Computed values

When rhombohedral Ca-Ga compound CaGa₂ [#166] is calculated with PBEsol, the volume of the unit cell (hexagonal axes) is 213.6 Å³ and the number of formula units Z is 3.
When tetragonal Mo-Pt-Al compound Mo₆PtAl [#115] is calculated with SevenNet-0 (machine-learned potential), the volume of the unit cell is 249.7 Å³ and the number of formula units Z is 2.
We ran PET-MAD-S 1.6 (machine-learned potential) on trigonal gallium aluminum antimonide GaAl₂Sb₃ [#156] and found that its volume of the unit cell is 176.0 Å³ and its number of atoms in the cell is 6.
We ran PBEsol on tetragonal Ta-Nb-Cu-Ni compound TaNbCuNi [#99] and found that its volume of the unit cell is 57.68 Å³ and its number of formula units Z is 1.
We ran PET-OMAD-S (machine-learned potential) on Hf2GaN [P63/mmc] and found that its volume of the unit cell (8 atoms) is 121.3 Å³.
We ran MACE-MPA-0 (machine-learned potential) on palmierite-type Ba3Nb2O8 [R-3m] and found that its volume of the unit cell (hexagonal axes, 39 atoms) is 716.3 Å³ and its volume per atom is 18.37 Å³.
We ran r2SCAN on orthorhombic tantalum molybdenum silicide Ta₅MoSi₈ [#38] and found that its volume of the unit cell is 416.8 Å³ and its number of atoms in the cell is 28.
When rhombohedral calcium zirconium trioxide [#148] is calculated with PBEsol+U, the volume of the unit cell (hexagonal axes) is 405.0 Å³ and the number of atoms in the cell is 30.
When rhombohedral GdBN₂ [#167] is calculated with r2SCAN, the volume of the unit cell (hexagonal axes) is 826.6 Å³ and the number of formula units Z is 18.
We ran r2SCAN on triclinic strontium indium rhodium oxide SrInRhO₄ [#2] and found that its volume of the unit cell is 200.5 Å³ and its number of atoms in the cell is 14.
When K5Cu3O4 [P-1] is calculated with r²SCAN+U, the volume of the unit cell is 509.5 Å³, the number of formula units Z is 2 and the volume per atom is 21.23 Å³.
We ran r²SCAN+U on rhombohedral copper(I) borate [#167] and found that its volume of the unit cell (hexagonal axes, Z = 6) is 493.9 Å³ and its volume per atom is 11.76 Å³.
We ran RPBE on trigonal copper indium gallium oxide Cu₂InGaO₄ [#164] and found that its volume of the unit cell is 107.3 Å³, its number of formula units Z is 1 and its volume per atom is 13.42 Å³.
We ran AM05 on tetragonal thallium zinc tin selenide Tl₂ZnSnSe₄ [#121] and found that its volume of the unit cell is 426.1 Å³, its number of formula units Z is 2 and its volume per atom is 26.63 Å³.
We ran r²SCAN+rVV10 on B20 CoGe [P213] and found that its volume of the unit cell is 95.80 Å³ and its number of formula units Z is 4.
When LaMg5Pd2 [Immm] is calculated with r2SCAN, the volume of the unit cell is 353.3 Å³ and the number of atoms in the cell is 16.
We ran HSE06 on AgAlTe2 [Pmn21] and found that its volume of the unit cell is 249.3 Å³ and its number of atoms in the cell is 8.
We ran HSE06 on orthorhombic lanthanum actinium aluminum oxide La₃AcAl₄O₁₂ [#65] and found that its volume of the unit cell (Z = 4) is 877.6 Å³.
When La2CrO6 [C2/c] is calculated with r²SCAN+rVV10, the volume of the unit cell is 506.2 Å³, the number of atoms in the cell is 36 and the volume per atom is 14.06 Å³.
We ran r2SCAN on LiBeF3 [C2] and found that its volume of the unit cell is 230.0 Å³ and its number of atoms in the cell is 20.
We ran PBEsol on trigonal BaRhSO₆ [#149] and found that its volume of the unit cell (9 atoms) is 118.7 Å³ and its volume per atom is 13.19 Å³.
When Bi3SbSe2Te4 [Pm] is calculated with BEEF-vdW, the volume of the unit cell (10 atoms) is 348.5 Å³.
We ran SevenNet-l3i5 (machine-learned potential) on Pb2ZrSnO6 [P4mm] and found that its volume of the unit cell is 147.1 Å³ and its number of formula units Z is 1.
We ran r²SCAN+U+rVV10 on rhombohedral nickel titanium fluoride NiTiF₆ [#148] and found that its volume of the unit cell (hexagonal axes) is 286.8 Å³, its number of formula units Z is 3 and its volume per atom is 11.95 Å³.
We ran r2SCAN on rhombohedral potassium lithium niobium oxide KLiNb₂O₆ [#146] and found that its volume of the unit cell (hexagonal axes) is 376.5 Å³ and its number of formula units Z is 3.
When orthorhombic Na-Cu-Sn compound NaCuSn₂ [#63] is calculated with r2SCAN, the volume of the unit cell (16 atoms) is 361.3 Å³ and the volume per atom is 22.58 Å³.
When tetragonal Y-Pd-Ga compound YPdGa₃ [#119] is calculated with r2SCAN, the volume of the unit cell is 181.7 Å³, the number of atoms in the cell is 10 and the volume per atom is 18.17 Å³.
We ran r2SCAN on cubic Li-La-Au compound LiLaAu₂ [#225] and found that its volume of the unit cell is 363.4 Å³ and its number of atoms in the cell is 16.
When tetragonal copper zinc oxide CuZn₂O₃ [#139] is calculated with SevenNet-l3i5 (machine-learned potential), the volume of the unit cell is 118.7 Å³ and the number of formula units Z is 2.
When orthorhombic cesium lithium antimonide Cs₂LiSb [#63] is calculated with r2SCAN, the volume of the unit cell (Z = 4) is 704.6 Å³ and the volume per atom is 44.04 Å³.
When orthorhombic cesium sodium hafnium fluoride CsNaHfF₆ [#38] is calculated with HSE06, the volume of the unit cell is 335.0 Å³ and the number of formula units Z is 2.
We ran r2SCAN on delafossite CuGaO2 [R-3m] and found that its volume of the unit cell (hexagonal axes, 12 atoms) is 131.7 Å³.